| compound | space group | system | method | lowest antisite pair formation energy [eV] |
|---|---|---|---|---|
| Li$_{2}$Ni$_{2}$(SO$_{4}$)$_{3}$ | C2/c, No. 15 | elements: metals | r2SCAN+U | 0.37 |
| SrRhAl2 | Cmcm | elements: metals | r2SCAN | 1.90 |
| TaV3Te8 | P-6m2 | - | r2SCAN+rVV10 | -0.23 |